Calculated properties

When TaAgCo2 in P4/mmm is calculated with PBEsol, the polycrystalline longitudinal sound velocity is 4.904 km s⁻¹, the transverse elastic wave velocity in the polycrystal is 2.487 km s⁻¹ and the θD from elastic constants is 348.5 K.
We ran r2SCAN+rVV10 on LaY2ScS6 in R3 and found that its principal EFG component Vzz at the La site is 6.66 ×10²¹ V/m², its asymmetry parameter η of the La EFG tensor is 0.00, its magnitude of the La quadrupole coupling constant is 33.2 MHz, its highest-frequency La NQR line is 7.11 MHz, its principal EFG component Vzz at the Sc site is -0.136 ×10²¹ V/m² and its asymmetry parameter η of the Sc EFG tensor is 0.00.
When CaY3In4 in R-3m is calculated with r2SCAN+rVV10, the net spin moment is 0.00 μ_B/atom.
When C12H15Br3 in P-1 is calculated with r2SCAN+rVV10 shifted to the HSE06 gap, the direct absorption edge (α = 1 μm⁻¹) is 4.17 eV, the calculated energy difference ΔE (absorption onset minus band gap) is 0.15 eV, the direct absorption edge (α = 10 μm⁻¹) is 4.31 eV, the α_dir(589 nm) is 0.00 per μm and the ideal solar cell efficiency for a 0.5 μm thick absorber with direct absorption only is 0.0 %.
When Sr2Au7Sb in P-4m2 is calculated with r2SCAN, the interband part of Im ε(ω) at a photon energy of 0.5 eV is 47, the interband part of Im ε(ω) at a photon energy of 0.75 eV is 45, the interband part of Im ε(ω) at a photon energy of 1 eV is 36, the interband part of Im ε(ω) at a photon energy of 1.25 eV is 23, the interband part of Im ε(ω) at a photon energy of 1.5 eV is 18 and the interband part of Im ε(ω) at a photon energy of 2 eV is 14.
We ran r2SCAN on Ti3Ta2C4 in C2/m and found that its ħω_p (intraband, unscreened) is 3.29 eV, its lowest of the three principal unscreened plasma energies is 2.81 eV, its lowest-energy plasmon is 22.88 eV, its solar absorptance of an opaque sample is 48 %, its VLT (10 nm film) is 22 % and its spectral width of the indefinite-permittivity range is 0.00 eV.
We ran PBEsol on HfCu3 in Pm-3m and found that its incompressibility is 142 GPa.
When LaAu2GaSi in P4/nmm is calculated with r2SCAN, the DOS(EF) is 0.35 per eV per atom.